Simulation summary

Calculations on electrons in the conduction band of wurtzite BeO with PBEsol on HSE06 bands yield a conductivity mass at 300 K (a) of 0.62 m_e and a conductivity mass at 300 K (c) of 0.54 m_e.
With r2SCAN+rVV10, we obtain for monoclinic CaHf$_3$S$_6$ (C2/m, no. 12) a width of the clear window above the lowest plasmon of 0.98 eV, a width of the hyperbolic range of photon energy of 0.97 eV, a chroma C* of 23, a lightness L* of 46, a redness a* of 1 and a yellowness b* of -23.
Calculations on positive charge carriers (holes) in trigonal Dy$_2$O$_2$S (P-3m1, no. 164) with HSE yield a highest power factor over relaxation time (300 K) of 16 ×10¹⁰ W/(m K² s), a highest power factor over relaxation time (600 K) of 33 ×10¹⁰ W/(m K² s) and a highest power factor over relaxation time (900 K) of 47 ×10¹⁰ W/(m K² s).
Calculations on orthorhombic Hf$_4$AgIn (Cmmm, no. 65) with r²SCAN yield a volume of 21 Å³/atom.
With r²SCAN, we obtain for MnFe2Ga3 (Cmmm) an elastic constant (C11) of 177 GPa, an elastic constant (C12) of 120 GPa, an elastic constant (C13) of 92.8 GPa, an elastic constant (C22) of 189 GPa, an elastic constant (C23) of 80.9 GPa and an elastic constant (C33) of 194 GPa.
With r²SCAN, we obtain for orthorhombic Ga$_4$BNAs$_4$ (Imm2, no. 44) a density of states within about 0.2 eV of the Fermi level of 0.084 states/eV per atom.
Calculations on SrGeS3 (C2/m) with r2SCAN+rVV10 yield a field gradient Vzz (Sr) of 4.10 ×10²¹ V/m², a field gradient's asymmetry (Sr) of 0.13, a quadrupole coupling size (Sr) of 30.2 MHz, a highest NQR line (Sr) of 5.03 MHz, a field gradient Vzz (Ge) of 7.86 ×10²¹ V/m² and a field gradient's asymmetry (Ge) of 0.99.
Calculations on the 119Sn Mössbauer resonance in hexagonal ZrSn$_2$ (P6$_2$22, no. 180) with r²SCAN yield an isomer shift against CaSnO3 or SnO2 (Sn) of 2.02 mm/s, a quadrupole splitting (Sn) of 1.11 mm/s, a field gradient Vzz (Sn) of -12.5 ×10²¹ V/m² and a field gradient's asymmetry (Sn) of 0.68.
With GGA-PBEsol, we obtain for monoclinic Y$_2$C$_3$N$_6$ (C2/m, no. 12) (remark: doubtful) a hole mass (harmonic mean over directions) of 1.449 m_e.
With r2SCAN+rVV10, we obtain for cubic RbAg$_7$Br$_{12}$ (Im-3, no. 204) a theoretical band gap of 0.0 eV.
With r2SCAN+U, we obtain for monoclinic MnOF (Pm, no. 6) a magnetic moment of 0.7 μB/atom.
With GGA-PBEsol, we obtain for orthorhombic TiW$_3$Si$_8$ (Pmmm, no. 47) a volume of 13 Å³/atom.